Simulation summary

HfZrPtTe6 (space group P3m1); r2SCAN+D3(BJ); DOS near E_F (about ±0.4 eV): 0.236 states/eV per atom
MnFe8Ni3 (space group Pmmm); HSE06; DOS near E_F (about ±0.4 eV): 0.243 states/eV per atom; spin polarization near the Fermi level: -1.72 %; maximum atom-resolved spin moment: 4.022 μ_B
α-MoB2 (space group P6/mmm); vdW-DF-cx; DOS near E_F (about ±0.4 eV): 0.502 states/eV per atom
ScZnGa5 (space group P4/mmm); r2SCAN; DOS near E_F (about ±0.4 eV): 0.330 states/eV per atom
Sr2NiCu (space group R3m), neutral Sr vacancy (site 2 of 2), 28-atom cell; r2SCAN; DOS near E_F (about ±0.4 eV): 0.670 states/eV per atom
Ni10SeS7 (space group P1); PBEsol; DOS near E_F (about ±0.4 eV): 0.565 states/eV per atom
Ir2GaGe (space group Pmc21), 1/1 superlattice; LDA; DOS near E_F (about ±0.4 eV): 0.346 states/eV per atom
Sc10Ga3Bi3 (space group P-62m), neutral Sc interstitial, 32-atom cell; r2SCAN+rVV10; DOS near E_F (about ±0.4 eV): 0.849 states/eV per atom